Simulation summary

compound, symmetry, functional, result
Sr2CaAu, Cmcm, r2SCAN, Re(ε) at 633 nm -8.9; imaginary part of the dielectric function at 633 nm 8.0
MnPt5Si, P4/mmm, r2SCAN, imaginary part of the dielectric function at 633 nm 30
Pd3Ag2Zn, Cmmm, r2SCAN, Re(ε) at 633 nm -7.1; imaginary part of the dielectric function at 633 nm 18
Mn2Ir6B, Fm-3m, r2SCAN, Re(ε) at 633 nm -2.9; imaginary part of the dielectric function at 633 nm 23
Au7Sn, C2/m, r2SCAN, Re(ε) at 633 nm -16; imaginary part of the dielectric function at 633 nm 11
Sc4Ge2N, I4/mmm, r2SCAN, Re(ε) at 633 nm 7.9; imaginary part of the dielectric function at 633 nm 18
HfAgB, Cmcm, r2SCAN, Re(ε) at 633 nm 1.8; imaginary part of the dielectric function at 633 nm 18
Pd2Pt3Zn, Fddd, r2SCAN, Re(ε) at 633 nm -15; imaginary part of the dielectric function at 633 nm 19
Pt12In3Bi, P4/mmm, r2SCAN, Re(ε) at 633 nm -3.5; imaginary part of the dielectric function at 633 nm 36
LaYRhPt, Amm2, r2SCAN, Re(ε) at 633 nm 2.1; imaginary part of the dielectric function at 633 nm 21
ZnIn6Ga, Amm2, r2SCAN, Re(ε) at 633 nm -43; imaginary part of the dielectric function at 633 nm 16
La3Rh2Ge4, C2/m, r2SCAN, Re(ε) at 633 nm 3.0; imaginary part of the dielectric function at 633 nm 13
Cu5AuZn6, Cmmm, r2SCAN, Re(ε) at 633 nm -10; imaginary part of the dielectric function at 633 nm 5.5
MgPd9Te2, P4/mmm, r2SCAN, Re(ε) at 633 nm -7.4; imaginary part of the dielectric function at 633 nm 32
La2YHfP4, P2/m, r2SCAN, Re(ε) at 633 nm 9.9; imaginary part of the dielectric function at 633 nm 8.3
Y3Mg2Ir2PdZn, Amm2, r2SCAN, Re(ε) at 633 nm -6.2; imaginary part of the dielectric function at 633 nm 18
La2Ru3IrGe4, P-4m2, r2SCAN, Re(ε) at 633 nm 7.6; imaginary part of the dielectric function at 633 nm 15
YScTa2Ge2, P4mm, r2SCAN, Re(ε) at 633 nm 6.1; imaginary part of the dielectric function at 633 nm 19
TaB2, I41/amd, r2SCAN, Re(ε) at 633 nm -26; imaginary part of the dielectric function at 633 nm 19
Hf6PdSb2, P-62m, r2SCAN, Re(ε) at 633 nm -2.1; imaginary part of the dielectric function at 633 nm 21
Hf3Zr2Rh2, C2/m, r2SCAN, Re(ε) at 633 nm -0.87; imaginary part of the dielectric function at 633 nm 21
Pd4CuZn5, P4/mmm, r2SCAN, Re(ε) at 633 nm -10; imaginary part of the dielectric function at 633 nm 8.6
YbPtGe, Pnma, r2SCAN, Re(ε) at 633 nm 0.07; imaginary part of the dielectric function at 633 nm 12